## Ir5Nb4Mg [P4/mmm]
DFT (r2SCAN) results
ρλ along the worst axis: 12.3 ×10⁻¹⁶ Ω m²

## Ti4PSe5 [C2/m]
DFT (r2SCAN) results
ρλ along the worst axis: 82.2 ×10⁻¹⁶ Ω m²

## SbSe2 [Cmcm]
r²SCAN+rVV10 results
ρλ along the worst axis: 31.2 ×10⁻¹⁶ Ω m²

## Sn3Ca2Sr5N2 [Cmmm]
DFT (r2SCAN) results
ρλ along the worst axis: 405 ×10⁻¹⁶ Ω m²

## Al8Au4SrSi [I4/mmm]
DFT (r2SCAN) results
ρλ along the worst axis: 55.2 ×10⁻¹⁶ Ω m²

## La10Si8N3 [P-62m]
DFT (r2SCAN) results
ρλ along the worst axis: 74.2 ×10⁻¹⁶ Ω m²

## CoMnCr2 [P4mm]
DFT (r2SCAN) results
ρλ along the worst axis: 40.0 ×10⁻¹⁶ Ω m²
spin polarization of the current: -15 %

## Y2Cu2Ga3 [C2/m]
DFT (r2SCAN) results
ρλ along the worst axis: 24.0 ×10⁻¹⁶ Ω m²

## La2Rh4GeP3 [P-4m2]
DFT (r2SCAN) results
ρλ along the worst axis: 49.9 ×10⁻¹⁶ Ω m²
spin polarization of the current: 4 %

## InAg2La2 [P4/mbm]
DFT (r2SCAN) results
ρλ along the worst axis: 22.3 ×10⁻¹⁶ Ω m²

## Ag4Pd5Mg [P4/mmm]
DFT (r2SCAN) results
ρλ along the worst axis: 16.4 ×10⁻¹⁶ Ω m²

## RuThH3 [Cmcm]
DFT (r2SCAN) results
ρλ along the worst axis: 489 ×10⁻¹⁶ Ω m²

## RuZr2Sc [P4mm]
DFT (r2SCAN) results
ρλ along the worst axis: 28.3 ×10⁻¹⁶ Ω m²

## Zn3Zr4 [P6/mmm]
DFT (r2SCAN) results
ρλ along the worst axis: 16.3 ×10⁻¹⁶ Ω m²

## SnIn2Sr5 [I4/mcm]
DFT (r2SCAN) results
ρλ along the worst axis: 118 ×10⁻¹⁶ Ω m²
spin polarization of the current: 4 %

## Pt12Mg3Y [P4/mmm]
DFT (r2SCAN) results
ρλ along the worst axis: 13.5 ×10⁻¹⁶ Ω m²

## Ni7Zr2 [C2/m]
DFT (r2SCAN) results
ρλ along the worst axis: 14.7 ×10⁻¹⁶ Ω m²

## Ir12FeCr3 [P4/mmm]
DFT (r2SCAN) results
ρλ along the worst axis: 12.1 ×10⁻¹⁶ Ω m²
spin polarization of the current: 23 %

## Al2PdIr2CoTi2 [P-4m2]
DFT (r2SCAN) results
ρλ along the worst axis: 16.5 ×10⁻¹⁶ Ω m²

## Al10Ca7 [R-3m]
DFT (r2SCAN) results
ρλ along the worst axis: 39.5 ×10⁻¹⁶ Ω m²

## CaYCu [I4mm]
DFT (r2SCAN) results
ρλ along the worst axis: 18.2 ×10⁻¹⁶ Ω m²
spin polarization of the current: 8 %

## Ga5Ru6Ta [Cmmm]
DFT (r2SCAN) results
ρλ along the worst axis: 14.0 ×10⁻¹⁶ Ω m²

## La2IrAuGa [P21/m]
DFT (r2SCAN) results
ρλ along the worst axis: 24.6 ×10⁻¹⁶ Ω m²

## NiScB4 [I4/mmm]
DFT (r2SCAN) results
ρλ along the worst axis: 23.6 ×10⁻¹⁶ Ω m²